Calculated properties

crystal; space group; theory; result
Li4ZnSeO6; C2, monoclinic; r2SCAN; "electric field gradient V_zz at Zn 3.16 ×10²¹ V/m²; quadrupole asymmetry parameter for zinc 0.44; absolute value of eQV_zz/h at the zinc nucleus 9.33 MHz; max. NQR freq. (Zn) 2.70 MHz; electric field gradient V_zz at Se -1.00 ×10²¹ V/m²; quadrupole asymmetry parameter for selenium 0.51"
Cs2CoCrS4; Fddd, orthorhombic; r²SCAN+rVV10; "electric field gradient V_zz at S -4.32 ×10²¹ V/m²; quadrupole asymmetry parameter for sulfur 0.26; absolute value of eQV_zz/h at the sulfur nucleus 7.25 MHz; max. NQR freq. (S) 3.67 MHz"
Rh2HfAl; P4/mmm; r2SCAN; "electric field gradient V_zz at Al -1.00 ×10²¹ V/m²; quadrupole asymmetry parameter for aluminum 0.00; absolute value of eQV_zz/h at the aluminum nucleus 3.53 MHz; max. NQR freq. (Al) 1.06 MHz"
spinel ZnSc2Te4; -; r²SCAN+rVV10; "electric field gradient V_zz at Zn 0.00 ×10²¹ V/m²; electric field gradient V_zz at Sc 0.98 ×10²¹ V/m²; quadrupole asymmetry parameter for scandium 0.00; absolute value of eQV_zz/h at the scandium nucleus 5.21 MHz; max. NQR freq. (Sc) 1.12 MHz; electric field gradient V_zz at Te 17.4 ×10²¹ V/m²"
PtGaO4; I41md, tetragonal; r2SCAN; "electric field gradient V_zz at Ga 3.82 ×10²¹ V/m²; quadrupole asymmetry parameter for gallium 0.37; absolute value of eQV_zz/h at the gallium nucleus 15.8 MHz; max. NQR freq. (Ga) 8.07 MHz"
Pd8In2Se; Immm, orthorhombic; r2SCAN; "electric field gradient V_zz at In -4.50 ×10²¹ V/m²; quadrupole asymmetry parameter for indium 0.33; absolute value of eQV_zz/h at the indium nucleus 83.9 MHz; max. NQR freq. (In) 13.9 MHz; electric field gradient V_zz at Se 6.15 ×10²¹ V/m²; quadrupole asymmetry parameter for selenium 0.87"
Ni4Pd4Cu5; I4/m; r2SCAN; "electric field gradient V_zz at Ni -3.29 ×10²¹ V/m²; quadrupole asymmetry parameter for nickel 0.49; absolute value of eQV_zz/h at the nickel nucleus 12.9 MHz; max. NQR freq. (Ni) 6.71 MHz; electric field gradient V_zz at Pd 2.43 ×10²¹ V/m²; quadrupole asymmetry parameter for palladium 0.71"
Pd4Cu3Al; I4/mmm, tetragonal; r2SCAN; "electric field gradient V_zz at Pd 2.57 ×10²¹ V/m²; quadrupole asymmetry parameter for palladium 0.72; absolute value of eQV_zz/h at the palladium nucleus 41.1 MHz; max. NQR freq. (Pd) 11.4 MHz; electric field gradient V_zz at Al 0.04 ×10²¹ V/m²; quadrupole asymmetry parameter for aluminum 0.00"
NaTl2YF6; C2/m; r2SCAN; "electric field gradient V_zz at Na 0.153 ×10²¹ V/m²; quadrupole asymmetry parameter for sodium 0.50; absolute value of eQV_zz/h at the sodium nucleus 0.385 MHz; max. NQR freq. (Na) 0.200 MHz; electric field gradient V_zz at Tl -2.63 ×10²¹ V/m²; quadrupole asymmetry parameter for thallium 0.30"
RbK2IBr4; C2/c, monoclinic; r²SCAN+rVV10; "electric field gradient V_zz at Rb -5.18 ×10²¹ V/m²; quadrupole asymmetry parameter for rubidium 0.71; absolute value of eQV_zz/h at the rubidium nucleus 16.7 MHz; max. NQR freq. (Rb) 9.05 MHz; electric field gradient V_zz at I 179 ×10²¹ V/m²; quadrupole asymmetry parameter for iodine 0.01"
CaPd2P; Pnma, orthorhombic; r2SCAN; "electric field gradient V_zz at Ca 1.50 ×10²¹ V/m²; quadrupole asymmetry parameter for calcium 0.73; absolute value of eQV_zz/h at the calcium nucleus 1.48 MHz; max. NQR freq. (Ca) 0.298 MHz; electric field gradient V_zz at P -3.05 ×10²¹ V/m²; quadrupole asymmetry parameter for phosphorus 0.92"
CsKAgP; P21/m, monoclinic; r²SCAN+rVV10; "electric field gradient V_zz at Cs -7.33 ×10²¹ V/m²; quadrupole asymmetry parameter for cesium 0.59; absolute value of eQV_zz/h at the cesium nucleus 0.608 MHz; max. NQR freq. (Cs) 0.125 MHz; electric field gradient V_zz at K 0.97 ×10²¹ V/m²; quadrupole asymmetry parameter for potassium 0.79"
BaAg2SiSe2S2; C2, monoclinic; r²SCAN+rVV10; "electric field gradient V_zz at Ag -12.0 ×10²¹ V/m²; quadrupole asymmetry parameter for silver 0.69; electric field gradient V_zz at Ba -3.69 ×10²¹ V/m²; quadrupole asymmetry parameter for barium 0.42; absolute value of eQV_zz/h at the barium nucleus 21.0 MHz; max. NQR freq. (Ba) 10.8 MHz"
tetragonal Nd2MoO6; I41/acd, tetragonal; r2SCAN; "electric field gradient V_zz at Mo -11.1 ×10²¹ V/m²; quadrupole asymmetry parameter for molybdenum 0.00; absolute value of eQV_zz/h at the molybdenum nucleus 5.90 MHz; max. NQR freq. (Mo) 1.77 MHz"
CsK2MoS4; Fmm2, orthorhombic; r²SCAN+rVV10; "electric field gradient V_zz at Cs 12.7 ×10²¹ V/m²; quadrupole asymmetry parameter for cesium 0.66; absolute value of eQV_zz/h at the cesium nucleus 1.06 MHz; max. NQR freq. (Cs) 0.216 MHz; electric field gradient V_zz at K -3.01 ×10²¹ V/m²; quadrupole asymmetry parameter for potassium 0.04"
CaMgPtGa; Cmc21; r2SCAN; "electric field gradient V_zz at Ca 3.09 ×10²¹ V/m²; quadrupole asymmetry parameter for calcium 0.96; absolute value of eQV_zz/h at the calcium nucleus 3.05 MHz; max. NQR freq. (Ca) 0.589 MHz; electric field gradient V_zz at Mg 1.57 ×10²¹ V/m²; quadrupole asymmetry parameter for magnesium 0.20"
NiRh3B2; C2/m, monoclinic; r2SCAN; "electric field gradient V_zz at Ni -4.47 ×10²¹ V/m²; quadrupole asymmetry parameter for nickel 0.00; absolute value of eQV_zz/h at the nickel nucleus 17.5 MHz; max. NQR freq. (Ni) 8.75 MHz"
Cs3Rh2F9; P63/mmc, hexagonal; r2SCAN; "electric field gradient V_zz at Rh 0.178 ×10²¹ V/m²; quadrupole asymmetry parameter for rhodium 0.00"
Tl3Bi2CrTe6; C2/m, monoclinic; r²SCAN+rVV10; "electric field gradient V_zz at Bi 1.61 ×10²¹ V/m²; quadrupole asymmetry parameter for bismuth 0.61; absolute value of eQV_zz/h at the bismuth nucleus 16.4 MHz; max. NQR freq. (Bi) 2.66 MHz; electric field gradient V_zz at Cr 0.63 ×10²¹ V/m²; quadrupole asymmetry parameter for chromium 0.07"
MgNi2Fe3Sb(PO4)6; P1, triclinic; r²SCAN+U; "electric field gradient V_zz at Mg -2.39 ×10²¹ V/m²; quadrupole asymmetry parameter for magnesium 0.66; absolute value of eQV_zz/h at the magnesium nucleus 11.5 MHz; max. NQR freq. (Mg) 3.23 MHz; electric field gradient V_zz at Sb -4.14 ×10²¹ V/m²; quadrupole asymmetry parameter for antimony 0.38"
Dy3SnC; Pm-3m, cubic; r2SCAN; "electric field gradient V_zz at Sn 0.00 ×10²¹ V/m²; electric field gradient V_zz at C 0.00 ×10²¹ V/m²"
Ti6V2Mo; P-1, triclinic; r2SCAN; "electric field gradient V_zz at V 1.82 ×10²¹ V/m²; quadrupole asymmetry parameter for vanadium 0.92; absolute value of eQV_zz/h at the vanadium nucleus 2.29 MHz; max. NQR freq. (V) 0.445 MHz; electric field gradient V_zz at Mo 9.88 ×10²¹ V/m²; quadrupole asymmetry parameter for molybdenum 0.67"
GdIr2B2; Fddd, orthorhombic; r2SCAN; "electric field gradient V_zz at Gd 17.4 ×10²¹ V/m²; quadrupole asymmetry parameter for gadolinium 0.07; absolute value of eQV_zz/h at the gadolinium nucleus 535 MHz; max. NQR freq. (Gd) 268 MHz; electric field gradient V_zz at B 1.35 ×10²¹ V/m²; quadrupole asymmetry parameter for boron 0.95"
Sr2CaAuN; P4/mmm, tetragonal; r²SCAN+rVV10; "electric field gradient V_zz at Sr -21.1 ×10²¹ V/m²; quadrupole asymmetry parameter for strontium 0.07; absolute value of eQV_zz/h at the strontium nucleus 155 MHz; max. NQR freq. (Sr) 25.9 MHz; electric field gradient V_zz at Ca -12.6 ×10²¹ V/m²; quadrupole asymmetry parameter for calcium 0.00"
GdCBr; C2/m; r²SCAN+rVV10; "electric field gradient V_zz at Br 2.91 ×10²¹ V/m²; quadrupole asymmetry parameter for bromine 0.05; absolute value of eQV_zz/h at the bromine nucleus 21.7 MHz; max. NQR freq. (Br) 10.9 MHz"
Ta3Nb4Mo2; C2/m, monoclinic; r2SCAN; "electric field gradient V_zz at Mo -2.20 ×10²¹ V/m²; quadrupole asymmetry parameter for molybdenum 0.31; absolute value of eQV_zz/h at the molybdenum nucleus 1.17 MHz; max. NQR freq. (Mo) 0.345 MHz"
Sc2Ga3Si2; C2/m, monoclinic; r2SCAN; "electric field gradient V_zz at Sc -1.20 ×10²¹ V/m²; quadrupole asymmetry parameter for scandium 0.89; absolute value of eQV_zz/h at the scandium nucleus 6.39 MHz; max. NQR freq. (Sc) 1.25 MHz; electric field gradient V_zz at Si 1.25 ×10²¹ V/m²; quadrupole asymmetry parameter for silicon 0.83"
Fr2Rb3H5; C2/m; r²SCAN+rVV10; "electric field gradient V_zz at Fr -3.02 ×10²¹ V/m²; quadrupole asymmetry parameter for francium 0.88"
Dy2Ni2Sn; P4/mbm, tetragonal; r2SCAN; "electric field gradient V_zz at Ni 8.07 ×10²¹ V/m²; quadrupole asymmetry parameter for nickel 0.25; absolute value of eQV_zz/h at the nickel nucleus 31.6 MHz; max. NQR freq. (Ni) 16.0 MHz; electric field gradient V_zz at Sn 10.0 ×10²¹ V/m²; quadrupole asymmetry parameter for tin 0.00"
CaPtCd2; Pnma, orthorhombic; r2SCAN; "electric field gradient V_zz at Ca 3.66 ×10²¹ V/m²; quadrupole asymmetry parameter for calcium 0.88; absolute value of eQV_zz/h at the calcium nucleus 3.62 MHz; max. NQR freq. (Ca) 0.711 MHz; electric field gradient V_zz at Cd 14.1 ×10²¹ V/m²; quadrupole asymmetry parameter for cadmium 0.67"
Sr3ScSb3; P21/c, monoclinic; r²SCAN+rVV10; "electric field gradient V_zz at Sc 2.84 ×10²¹ V/m²; quadrupole asymmetry parameter for scandium 0.26; absolute value of eQV_zz/h at the scandium nucleus 15.1 MHz; max. NQR freq. (Sc) 3.22 MHz"
CoCrO4; Pnma, orthorhombic; r²SCAN+U; "electric field gradient V_zz at Co 9.90 ×10²¹ V/m²; quadrupole asymmetry parameter for cobalt 0.56; absolute value of eQV_zz/h at the cobalt nucleus 101 MHz; max. NQR freq. (Co) 20.8 MHz; electric field gradient V_zz at Cr -2.58 ×10²¹ V/m²; quadrupole asymmetry parameter for chromium 0.13"